{"compound": "Cs5Rb3Ca4Cl16", "space_group": "Pmc2_1", "method": "r2SCAN+rVV10", "mass per unit volume [g/cc]": 2.89, "energy above the convex hull of competing phases [meV/atom]": 34, "cohesive energy of the solid [eV atom⁻¹]": 3.84}
{"compound": "SnSi2O5", "space_group": "C2/c", "method": "r²SCAN", "mass per unit volume [g/cc]": 3.81, "energy above the convex hull of competing phases [meV/atom]": 92, "cohesive energy of the solid [eV atom⁻¹]": 5.87}
{"compound": "rock-salt ZrN", "lab value": "density = 7.32 g/cm³ (fcc)", "method": "r²SCAN", "mass per unit volume [g/cc]": 7.25, "energy above the convex hull of competing phases [meV/atom]": -122, "N(EF) [per eV per atom]": 0.33}
{"compound": "ScFe2Co3", "space_group": "R3m", "method": "r²SCAN", "mass per unit volume [g/cc]": 7.18, "energy above the convex hull of competing phases [meV/atom]": 98, "cohesive energy of the solid [eV atom⁻¹]": 4.74, "N(EF) [per eV per atom]": 0.71}
{"compound": "Ga2Te5", "space_group": "I4/m", "lab value": "density = 5.85 g/cm³ (tetragonal)", "method": "r2SCAN+rVV10", "mass per unit volume [g/cc]": 5.86, "energy above the convex hull of competing phases [meV/atom]": -15, "cohesive energy of the solid [eV atom⁻¹]": 2.94}
{"compound": "TiMn2", "space_group": "Fd-3m", "method": "GGA-PBE", "mass per unit volume [g/cc]": 6.87, "energy above the convex hull of competing phases [meV/atom]": 14, "cohesive energy of the solid [eV atom⁻¹]": 4.61, "N(EF) [per eV per atom]": 1.04}
{"compound": "LaYAl2O6", "space_group": "R32", "method": "r²SCAN", "mass per unit volume [g/cc]": 5.95, "energy above the convex hull of competing phases [meV/atom]": 32, "cohesive energy of the solid [eV atom⁻¹]": 6.82}
{"compound": "In2ZrBr6", "space_group": "P-3", "method": "r2SCAN+rVV10", "mass per unit volume [g/cc]": 4.64, "cohesive energy of the solid [eV atom⁻¹]": 3.47}
{"compound": "calcite-type VBO3", "space_group": "R-3c", "method": "r2SCAN+U+rVV10", "mass per unit volume [g/cc]": 4.08}
{"compound": "Ba3Al3Si2GeH3", "space_group": "R3", "method": "GGA-PBEsol", "mass per unit volume [g/cc]": 4.235, "nearest-neighbor distance averaged over all atoms [angstrom]": 2.143, "length of lattice vector a [angstrom]": 7.463, "c lattice constant [angstrom]": 15.24, "mean separation ⟨d⟩ between germanium and its 3 closest neighbors [angstrom]": 2.538, "mean separation ⟨d⟩ between silicon and its 3 closest neighbors [angstrom]": 2.510}
{"compound": "LiBiTe2", "space_group": "Fd-3m", "method": "r2SCAN+rVV10", "mass per unit volume [g/cc]": 6.68, "energy above the convex hull of competing phases [meV/atom]": 6, "cohesive energy of the solid [eV atom⁻¹]": 2.90}
{"compound": "LiPdBe2", "space_group": "P4/mmm", "method": "r²SCAN", "mass per unit volume [g/cc]": 4.79, "cohesive energy of the solid [eV atom⁻¹]": 3.49, "N(EF) [per eV per atom]": 0.294}
{"compound": "Ge2SeS", "space_group": "R3m", "method": "r2SCAN+rVV10", "mass per unit volume [g/cc]": 4.90, "energy above the convex hull of competing phases [meV/atom]": 81, "cohesive energy of the solid [eV atom⁻¹]": 3.66}
{"compound": "Ca2Bi4O7I2", "space_group": "Cm", "method": "r2SCAN+rVV10", "mass per unit volume [g/cc]": 6.91, "cohesive energy of the solid [eV atom⁻¹]": 4.17}
{"compound": "LuBi", "space_group": "Pm-3m", "method": "r²SCAN", "mass per unit volume [g/cc]": 11.46, "energy above the convex hull of competing phases [meV/atom]": 399, "cohesive energy of the solid [eV atom⁻¹]": 3.82, "N(EF) [per eV per atom]": 0.51}
{"compound": "Na3PbF6", "space_group": "P2_1/c", "method": "r²SCAN", "mass per unit volume [g/cc]": 4.49, "energy above the convex hull of competing phases [meV/atom]": 81, "cohesive energy of the solid [eV atom⁻¹]": 3.78}
{"compound": "Cr6NiPt", "space_group": "Pm-3", "system": "without spin polarization", "method": "r²SCAN", "mass per unit volume [g/cc]": 9.89, "cohesive energy of the solid [eV atom⁻¹]": 3.66, "N(EF) [per eV per atom]": 1.48}
{"compound": "Sr2MnP2", "space_group": "Ibam", "method": "r²SCAN", "mass per unit volume [g/cc]": 3.84, "energy above the convex hull of competing phases [meV/atom]": -43, "cohesive energy of the solid [eV atom⁻¹]": 3.89}
{"compound": "Ta2O4(TeO3)", "space_group": "C2", "method": "r2SCAN+D4", "mass per unit volume [g/cc]": 7.56, "energy above the convex hull of competing phases [meV/atom]": 65}
{"compound": "Sr3Pd2Bi2S", "space_group": "R-3m", "method": "r²SCAN", "mass per unit volume [g/cc]": 6.62, "energy above the convex hull of competing phases [meV/atom]": 59, "cohesive energy of the solid [eV atom⁻¹]": 3.82, "N(EF) [per eV per atom]": 0.49}
{"compound": "ScNb7", "space_group": "P4/mmm", "system": "without spin polarization", "method": "r²SCAN", "mass per unit volume [g/cc]": 7.71, "cohesive energy of the solid [eV atom⁻¹]": 6.05, "N(EF) [per eV per atom]": 1.40}
{"compound": "Ba4Mo9S22", "space_group": "P-1", "method": "r2SCAN+rVV10", "mass per unit volume [g/cc]": 4.71, "energy above the convex hull of competing phases [meV/atom]": 48, "cohesive energy of the solid [eV atom⁻¹]": 5.01}
{"compound": "Sr7Hg4Cd3", "space_group": "P4/mmm", "method": "r²SCAN", "mass per unit volume [g/cc]": 6.49, "energy above the convex hull of competing phases [meV/atom]": -1, "cohesive energy of the solid [eV atom⁻¹]": 1.74, "N(EF) [per eV per atom]": 0.64}
{"compound": "MnGeN2", "space_group": "Pna2_1", "lab value": "density = 5.15 g/cm³ (MgGeN2 type, orthorhombic, hydrostatic displacement in CCl4)", "method": "GGA-PBEsol", "mass per unit volume [g/cc]": 5.63}